DFT results

r2SCAN+rVV10 gives Si–H glass (69 at.% Si and 31 at.% H, ρ = 1.891 g/cm³) (remark: a learned potential made the glass) a vibrational entropy (300 K) of 2.00 k_B per atom and a zero-point energy of 104 meV/atom.
r2SCAN+rVV10 gives Si0.51B0.37P0.12O1.875 glass (remark: a learned potential made the glass) a vibrational entropy (300 K) of 1.65 k_B per atom and a zero-point energy of 114 meV/atom.
r²SCAN gives Sr3Pd2Sn3 [C2/m, No. 12] an energy above the convex hull of 65 meV/atom, a crystal binding energy relative to isolated atoms of 3.66 eV/atom, a DOS at the Fermi level of 0.51 per eV per atom, an unrenormalized Sommerfeld coefficient γ0 of 9.60 mJ/(mol K²), a density of 6.11 g cm⁻³ and a SOC-corrected formation energy of -0.739 eV/atom.
r²SCAN predicts that Sc2RuAl3 [P63/mmc, No. 194] has a molar heat capacity at constant volume at 50 K of 22.8 J/(mol K), a molar heat capacity at constant volume at 100 K of 71.4 J/(mol K), a molar heat capacity at constant volume at 200 K of 118.8 J/(mol K), a molar heat capacity at constant volume at 298 K of 133.8 J/(mol K), a molar heat capacity at constant volume at 600 K of 145.8 J/(mol K) and a molar heat capacity at constant volume at 1000 K of 148.2 J/(mol K).
r²SCAN gives B26Cr18Fe56 glass (remark: a learned potential made the glass) a vibrational entropy (300 K) of 2.79 k_B per atom and a zero-point energy of 53.5 meV/atom.
PBEsol+DMFT gives VZr5C6 [C2/m, No. 12] a Sommerfeld coefficient of 8.96 mJ/(mol K²).
r²SCAN predicts that Co2Ni4Rh3 [P-1, No. 2] has an energy above the convex hull of 21 meV/atom, a crystal binding energy relative to isolated atoms of 4.92 eV/atom, a DOS at the Fermi level of 0.90 per eV per atom, an unrenormalized Sommerfeld coefficient γ0 of 19.08 mJ/(mol K²) and a density of 10.26 g cm⁻³.
r2SCAN+rVV10 gives CaRhBi2 [Cmcm, No. 63] an energy above the convex hull of 55 meV/atom, a crystal binding energy relative to isolated atoms of 3.82 eV/atom, a DOS at the Fermi level of 0.30 per eV per atom, an unrenormalized Sommerfeld coefficient γ0 of 2.80 mJ/(mol K²), a density of 9.44 g cm⁻³ and a SOC-corrected formation energy of -0.492 eV/atom.
r²SCAN gives Pa2Pt4BeSi3 [P-4m2, No. 115] an energy above the convex hull of 0.0 meV/atom, a crystal binding energy relative to isolated atoms of 6.32 eV/atom, a DOS at the Fermi level of 0.51 per eV per atom, an unrenormalized Sommerfeld coefficient γ0 of 12.1 mJ/(mol K²), a density of 13.23 g cm⁻³ and a SOC-corrected formation energy of -1.003 eV/atom.
GGA-PBEsol gives Ta2Sn [I4/mmm] a minimum optical phonon frequency ω_min at the Γ point (imaginary modes negative) of 152.9 1/cm, a linear CTE α_avg (300 K) of 7.026 ppm/°C, a linear thermal expansion coefficient perpendicular to the c axis at 300 K of 5.226 ppm/°C, an αc at 300 K of 10.62 ppm/°C, a thermodynamic Grüneisen parameter γth at 300 K of 1.740 and a Cp (300 K) of 73.80 J/(mol K).
r²SCAN predicts that BaInGa2Sn [Imm2, No. 44] has an energy above the convex hull of 37 meV/atom, a crystal binding energy relative to isolated atoms of 3.13 eV/atom, a DOS at the Fermi level of 0.23 per eV per atom, an unrenormalized Sommerfeld coefficient γ0 of 2.65 mJ/(mol K²), a density of 6.29 g cm⁻³ and a SOC-corrected formation energy of -0.452 eV/atom.
PBEsol+DMFT predicts that the (110) surface of Nb8Rh [I4/mmm] (13.7 Å film) has a Sommerfeld coefficient of 19.782 mJ/(mol K²).
r²SCAN predicts that β-GaAlO3 has an average atomic volume at 300 K of 9.93 Å³/atom, a density ρ at T = 300 K of 4.84 g cm⁻³, a static-lattice bulk modulus of 192 GPa, a volumetric elastic modulus at 0 K of 188 GPa, a volumetric elastic modulus at 300 K of 187 GPa and a heat capacity at constant pressure (T = 300 K) of 86.0 J/(mol K).
PBEsol+DMFT predicts that Ni2AgSn [Ama2] (at 4 GPa) has a Sommerfeld coefficient of 9.044 mJ/(mol K²).
harmonic phonons (r2SCAN+U, with PBEsol+U's Born charges) predicts that CuNi4O5 [C2/m, No. 12] has a lattice vibrational entropy at 298 K from r²SCAN+U harmonic phonons of 190 J/(mol K), a CV at 298 K (harmonic, r²SCAN+U) of 201 J/(mol K), a lowest vibrational frequency among modes that double the unit cell (r2SCAN with Hubbard U, negative for an unstable mode) of 33 1/cm, a first phononic bandgap edge ratio f_upper/f_lower from r2SCAN+U (1 when there is no gap) of 1, a r2SCAN+U wavenumber of the highest optical mode at Γ excluding the non-analytical term of 571 1/cm and a largest imaginary phonon frequency (r2SCAN+U, reported as negative, 0 if none) of 0 1/cm.
r2SCAN+rVV10 gives La2CoSi [R3m, No. 160] an energy above the convex hull of 75 meV/atom, a crystal binding energy relative to isolated atoms of 4.98 eV/atom, a DOS at the Fermi level of 0.75 per eV per atom, an unrenormalized Sommerfeld coefficient γ0 of 7.08 mJ/(mol K²) and a density of 5.62 g cm⁻³.
r2SCAN+rVV10 predicts that CsYb3Se4 [P63/mmc] has an energy above the convex hull of 0.0 meV/atom, a crystal binding energy relative to isolated atoms of 4.42 eV/atom, a DOS at the Fermi level of 1.56 per eV per atom, an unrenormalized Sommerfeld coefficient γ0 of 29.36 mJ/(mol K²), a density of 7.11 g cm⁻³ and a SOC-corrected formation energy of -2.149 eV/atom.
r²SCAN predicts that CaPd2Ga3 [P6/mmm] has an energy above the convex hull of 32 meV/atom, a crystal binding energy relative to isolated atoms of 3.81 eV/atom, a DOS at the Fermi level of 0.47 per eV per atom, an unrenormalized Sommerfeld coefficient γ0 of 6.72 mJ/(mol K²) and a density of 7.23 g cm⁻³.
PBEsol+DMFT predicts that Ru5Co2 [R-3m, No. 166] has a Sommerfeld coefficient of 43.449 mJ/(mol K²).
PET-OMAD-S (machine-learned potential) gives TlCuHfSe3 [Cmcm, No. 63] a minimum optical phonon frequency ω_min at the Γ point (imaginary modes negative) of 31.14 1/cm, a linear CTE α_avg (300 K) of 19.30 ppm/°C, a thermodynamic Grüneisen parameter γth at 300 K of 1.378, a Cp (300 K) of 148.26 J/(mol K) and an entropy S at T = 298.15 K of 266.40 J/(mol K).
PBEsol+DMFT predicts that TiTaGaC [P-3m1] has a Sommerfeld coefficient of 3.100 mJ/(mol K²).
r2SCAN, harmonic predicts that chalcopyrite AgAlTe2 has an upper-to-lower edge frequency ratio of the lowest phonon band gap (r2SCAN, 1 if no gap) of 1.91, a zero-point energy (ZPE) calculated with r2SCAN of 26.4 meV/atom and a vib. entropy (298 K, r2SCAN) of 167.2 J/(mol K).
r²SCAN predicts that Y3SnN [Pm-3m] has an energy above the convex hull of 44 meV/atom, a crystal binding energy relative to isolated atoms of 5.28 eV/atom, a DOS at the Fermi level of 0.54 per eV per atom, an unrenormalized Sommerfeld coefficient γ0 of 6.35 mJ/(mol K²), a density of 6.03 g cm⁻³ and a SOC-corrected formation energy of -1.203 eV/atom.
r²SCAN predicts that Zr2VN2 [C2/m] has an energy above the convex hull of 38 meV/atom, a crystal binding energy relative to isolated atoms of 6.65 eV/atom, a DOS at the Fermi level of 0.38 per eV per atom, an unrenormalized Sommerfeld coefficient γ0 of 4.50 mJ/(mol K²) and a density of 6.72 g cm⁻³.